Calculated properties

At the r2SCAN+rVV10 level, the 2D heterostructure GaSe/WSeTe shows an adhesion energy of 14.69 meV Å⁻², an interlayer distance of 3.713 Å and an interface dipole barrier of 0.054 eV.